FrRb2Ag3P2 [R-3m] | HSE06 | volume of the conventional unit cell (hexagonal axes, 24 atoms): 733.0 Å³
TlMnO₃ [Pnma] | r2SCAN+U | volume of the conventional unit cell (Z = 4): 228.0 Å³
LaNiAl₄Ge₂ [R3̄m] | r²SCAN | volume of the conventional unit cell (hexagonal axes): 467.8 Å³ | number of atoms in the cell: 24
Cs3KAu2AsP [Pm] | PET-MAD-S 1.6 (machine-learned potential) | volume of the conventional unit cell (8 atoms): 275.9 Å³ | volume per atom: 34.49 Å³